r²SCAN+rVV10 predicts that C2/c Cu6Sn5(110) on P63/mmc BN(0001) (remark: this method failed a lab check: work of separation) has an interfacial work of separation of 0.393 J/m2.
r²SCAN+rVV10 predicts that Ba4SeS3 [Cmmm, orthorhombic] (T = 300 K) has a κ_ph ∥ a of 5.2 W/(m K), a b-axis lattice thermal conductivity of 4.8 W/(m K) and a c-axis phonon thermal conductivity k_ph of 5.8 W/(m K).
r²SCAN gives strontium metaborate [Pbcn, orthorhombic] a ΔE_f of -2.9 eV atom⁻¹.
r²SCAN+rVV10 gives K2Na(CO3)(HCO3)·2H2O [Pnma] a Na NQCC (absolute value) of 4.77 MHz and a highest-frequency Na NQR line of 2.45 MHz.
r²SCAN + SOC gives holes in Sr6TeSe3S2 [C2/m] a thermoelectric power at 600 K and a carrier density of 1e+18 cm⁻³ of 553 μV K⁻¹, a thermoelectric power at 600 K and a carrier density of 1e+19 cm⁻³ of 357 μV K⁻¹, a thermoelectric power at 600 K and a carrier density of 1e+20 cm⁻³ of 177 μV K⁻¹ and a thermoelectric power at 600 K and a carrier density of 1e+21 cm⁻³ of 54 μV K⁻¹.
r²SCAN predicts that Sr5(PO4)3F [P63/m] has a mean Bader atomic volume of strontium of 16.7 Å3, a mean Bader atomic volume of phosphorus of 2.8 Å3, a mean Bader atomic volume of oxygen of 15.7 Å3 and a mean Bader atomic volume of fluorine of 18.3 Å3.
r²SCAN shifted to the HSE06 gap predicts that AgCrSnS3 [Cmcm, orthorhombic] has a long-wavelength refractive index of 3.20, an ε_inf of 10.2, a n(589 nm) of 3.29, a long-wavelength birefringence of 0.207, a birefringence value (Δn) at λ = 589 nm of 0.784 and a direct optical absorption onset E_onset at 1 μm⁻¹ of 1.38 eV.
r²SCAN gives MgPd9Al2 [P4/mmm] a computed bandgap energy of 0.0 eV.
r²SCAN+rVV10 gives a substitutional Sn impurity at the Sb site in NaHgPbSb [F-43m, cubic] (1 out of 8) (remark: doubtful) a substitution energy E_sub of 0.5 eV.
r²SCAN gives BaAg2Au3 [Cmcm] a Ba 5p PDOS per atom integrated over occupied states of 6.0, a centroid of the occupied Ba 5p PDOS (E_F = 0) of -14.04 eV, an Ag 4d PDOS per atom integrated over occupied states of 9.9, a centroid of the occupied Ag 4d PDOS (E_F = 0) of -4.68 eV, an Au 5d PDOS per atom integrated over occupied states of 9.8 and a centroid of the occupied Au 5d PDOS (E_F = 0) of -4.26 eV.
HSE06 gives CsCdPdF6 [Imma, orthorhombic] a computed bandgap energy of 2.4 eV.
r²SCAN predicts that SrIr2GaGe [P4/nmm, tetragonal] has an Ir 5d PDOS per atom integrated over occupied states of 8.2, a centroid of the occupied Ir 5d PDOS (E_F = 0) of -2.78 eV, a Ga 4s PDOS per atom integrated over occupied states of 1.2, a centroid of the occupied Ga 4s PDOS (E_F = 0) of -6.88 eV, a Ga 4p PDOS per atom integrated over occupied states of 2.1 and a centroid of the occupied Ga 4p PDOS (E_F = 0) of -3.71 eV.
r²SCAN predicts that a small electron polaron in Y3ScO6 [R-3, rhombohedral] has a polaron self-trapping energy of 0.56 eV, an energy level below the conduction band minimum of 1.63 eV and a lattice deformation energy of 1.07 eV.
r²SCAN+rVV10 gives LaAlTe2 [Pm, monoclinic] a mean on-site force constant Φ_ii of La of 112 N/m, a mean on-site force constant Φ_ii of Al of 78 N/m and a mean on-site force constant Φ_ii of Te of 89 N/m.
r²SCAN gives NbW2B4 [Immm, orthorhombic] an electronic density of states N(E_F) with SO coupling of 0.30 per eV per atom and a cohesive energy including spin-orbit coupling of 7.14 eV atom⁻¹.
r²SCAN gives Ca6Au5Bi [Cmmm, orthorhombic] an interband imaginary permittivity ε″ at 0.5 eV of 53, an interband imaginary permittivity ε″ at 0.75 eV of 34, an interband imaginary permittivity ε″ at 1 eV of 22, an interband imaginary permittivity ε″ at 1.25 eV of 27, an interband imaginary permittivity ε″ at 1.5 eV of 24 and an interband imaginary permittivity ε″ at 2 eV of 11.